According to r²SCAN+U, rhombohedral LiVF3 [R3c] has a zz component of the Li electric-field-gradient tensor in its principal axis system of 0.087 ×10²¹ V/m², an asymmetry parameter η of the Li EFG tensor of 0.00, a modulus of the lithium nuclear quadrupole coupling e²Qq/h of 0.084 MHz, a highest pure quadrupole resonance frequency of lithium of 0.042 MHz, a zz component of the V electric-field-gradient tensor in its principal axis system of 0.07 ×10²¹ V/m² and an asymmetry parameter η of the V EFG tensor of 0.00. At the r²SCAN level, monoclinic PuFe2Si2 [C2/m] shows a zz component of the Fe electric-field-gradient tensor in its principal axis system of -1.37 ×10²¹ V/m², an asymmetry parameter η of the Fe EFG tensor of 0.47, a zz component of the Si electric-field-gradient tensor in its principal axis system of 2.27 ×10²¹ V/m² and an asymmetry parameter η of the Si EFG tensor of 0.24. According to r²SCAN+rVV10, hexagonal LaAuBi [P63/mmc] has a zz component of the Bi electric-field-gradient tensor in its principal axis system of -23.1 ×10²¹ V/m², an asymmetry parameter η of the Bi EFG tensor of 0.00, a modulus of the bismuth nuclear quadrupole coupling e²Qq/h of 235 MHz and a highest pure quadrupole resonance frequency of bismuth of 39.2 MHz. According to r²SCAN+rVV10, monoclinic CsCuZrBr6 [C2] has a zz component of the Cs electric-field-gradient tensor in its principal axis system of -5.60 ×10²¹ V/m², an asymmetry parameter η of the Cs EFG tensor of 0.77, a modulus of the cesium nuclear quadrupole coupling e²Qq/h of 0.464 MHz, a highest pure quadrupole resonance frequency of cesium of 0.093 MHz, a zz component of the Cu electric-field-gradient tensor in its principal axis system of -2.41 ×10²¹ V/m² and an asymmetry parameter η of the Cu EFG tensor of 0.66. At the r²SCAN+rVV10 level, BaP5 [P21/m] shows a zz component of the Ba electric-field-gradient tensor in its principal axis system of -6.51 ×10²¹ V/m², an asymmetry parameter η of the Ba EFG tensor of 0.29, a modulus of the barium nuclear quadrupole coupling e²Qq/h of 37.1 MHz and a highest pure quadrupole resonance frequency of barium of 18.8 MHz. At the r²SCAN level, tetragonal Mg3Au2Bi [P4/mmm] shows a zz component of the Bi electric-field-gradient tensor in its principal axis system of -28.1 ×10²¹ V/m², an asymmetry parameter η of the Bi EFG tensor of 0.00, a modulus of the bismuth nuclear quadrupole coupling e²Qq/h of 287 MHz and a highest pure quadrupole resonance frequency of bismuth of 47.9 MHz. At the r²SCAN level, trigonal YAu2Zn2Ga [P-3m1] shows a zz component of the Y electric-field-gradient tensor in its principal axis system of -2.80 ×10²¹ V/m², an asymmetry parameter η of the Y EFG tensor of 0.00, a zz component of the Zn electric-field-gradient tensor in its principal axis system of 5.97 ×10²¹ V/m², an asymmetry parameter η of the Zn EFG tensor of 0.00, a modulus of the zinc nuclear quadrupole coupling e²Qq/h of 17.6 MHz and a highest pure quadrupole resonance frequency of zinc of 5.28 MHz. According to r²SCAN, monoclinic K2SrVB5O12 [P21] has a zz component of the Sr electric-field-gradient tensor in its principal axis system of -5.42 ×10²¹ V/m², an asymmetry parameter η of the Sr EFG tensor of 0.54, a modulus of the strontium nuclear quadrupole coupling e²Qq/h of 40.0 MHz, a highest pure quadrupole resonance frequency of strontium of 6.50 MHz, a zz component of the V electric-field-gradient tensor in its principal axis system of -2.77 ×10²¹ V/m² and an asymmetry parameter η of the V EFG tensor of 0.88.